orthorhombic Sr3AgGa in Cmcm | r²SCAN+rVV10 | states at the Fermi level: 0.71 per eV per atom
LaAl3 in Cmcm | r2SCAN | states at the Fermi level: 0.22 per eV per atom
orthorhombic Y4Sb3Se in Cmmm | r²SCAN+rVV10 | states at the Fermi level: 0.23 per eV per atom
tetragonal Ca5AgIn4 in P4/mmm | r2SCAN | states at the Fermi level: 0.48 per eV per atom